## Ca2Sc2Si2O (I4/mmm), at 300 K
r2SCAN meta-GGA results
remark: metallic, and in good metals electrons carry most of the heat; the lattice part leaves out scattering by electrons, so may be too high
κL,a: 10 W m⁻¹ K⁻¹
b-axis lattice thermal conductivity: 10 W m⁻¹ K⁻¹
κL,c: 4.1 W m⁻¹ K⁻¹

## AlCrMnO4 spinel (Imma), at 600 K
r²SCAN+U results
κL,a: 11 W m⁻¹ K⁻¹
b-axis lattice thermal conductivity: 12 W m⁻¹ K⁻¹
κL,c: 11 W m⁻¹ K⁻¹

## BiScSe3 (P21/m), at 600 K
r²SCAN+rVV10 results
phononic part of the thermal conductivity: 1.0 W m⁻¹ K⁻¹
kL (no isotope scattering): 1.0 W m⁻¹ K⁻¹
polycrystalline lattice thermal conductivity (100 nm grain size): 0.81 W m⁻¹ K⁻¹
lattice thermal diffusivity αL: 0.68 mm²/s
volumetric heat capacity at constant volume: 1.50 MJ/(m³ K)
heat-capacity-weighted mean anharmonic linewidth relative to frequency (%): 5.7

## scheelite-type AsO4Sm, at 600 K
r2SCAN meta-GGA results
phononic part of the thermal conductivity: 4.5 W m⁻¹ K⁻¹
kL (no isotope scattering): 4.5 W m⁻¹ K⁻¹
polycrystalline lattice thermal conductivity (100 nm grain size): 3.5 W m⁻¹ K⁻¹
lattice thermal diffusivity αL: 1.5 mm²/s
volumetric heat capacity at constant volume: 3.07 MJ/(m³ K)
heat-capacity-weighted mean anharmonic linewidth relative to frequency (%): 2.5

## MnNiSTe (R3m), at 300 K
r²SCAN+rVV10 results
remark: metallic, and in good metals electrons carry most of the heat; the lattice part leaves out scattering by electrons, so may be too high
κL,a: 4.6 W m⁻¹ K⁻¹
b-axis lattice thermal conductivity: 4.6 W m⁻¹ K⁻¹
κL,c: 1.2 W m⁻¹ K⁻¹

## CaGa2Mg2N4 (Cm), at 600 K
r2SCAN meta-GGA results
κL,a: 3.5 W m⁻¹ K⁻¹
b-axis lattice thermal conductivity: 6.6 W m⁻¹ K⁻¹
κL,c: 3.9 W m⁻¹ K⁻¹

## AsCaMgPSr (Cmc21), at 300 K
r²SCAN+rVV10 results
κL,a: 4.6 W m⁻¹ K⁻¹
b-axis lattice thermal conductivity: 2.7 W m⁻¹ K⁻¹
κL,c: 2.9 W m⁻¹ K⁻¹

## O3V2 (P-1), at 300 K
r²SCAN+U results
κL,a: 18 W m⁻¹ K⁻¹
b-axis lattice thermal conductivity: 14 W m⁻¹ K⁻¹
κL,c: 12 W m⁻¹ K⁻¹

## FeGe2La6S14 (P3), at 300 K
r2SCAN meta-GGA results
κL,a: 0.63 W m⁻¹ K⁻¹
b-axis lattice thermal conductivity: 0.63 W m⁻¹ K⁻¹
κL,c: 0.91 W m⁻¹ K⁻¹

## Mg2O3Zn (Cmc21), at 300 K
r2SCAN meta-GGA results
κL,a: 26 W m⁻¹ K⁻¹
b-axis lattice thermal conductivity: 27 W m⁻¹ K⁻¹
κL,c: 36 W m⁻¹ K⁻¹

## Ca6SSe5 (C2/m), at 300 K
r²SCAN+rVV10 results
phononic part of the thermal conductivity: 10 W m⁻¹ K⁻¹
kL (no isotope scattering): 11 W m⁻¹ K⁻¹
polycrystalline lattice thermal conductivity (100 nm grain size): 5.7 W m⁻¹ K⁻¹
lattice thermal diffusivity αL: 6.5 mm²/s
volumetric heat capacity at constant volume: 1.55 MJ/(m³ K)
heat-capacity-weighted mean anharmonic linewidth relative to frequency (%): 0.81

## CsEuS4Si (P212121), at 300 K
r²SCAN+rVV10 results
phononic part of the thermal conductivity: 0.91 W m⁻¹ K⁻¹
kL (no isotope scattering): 0.92 W m⁻¹ K⁻¹
polycrystalline lattice thermal conductivity (100 nm grain size): 0.72 W m⁻¹ K⁻¹
lattice thermal diffusivity αL: 0.68 mm²/s
volumetric heat capacity at constant volume: 1.35 MJ/(m³ K)
heat-capacity-weighted mean anharmonic linewidth relative to frequency (%): 2.3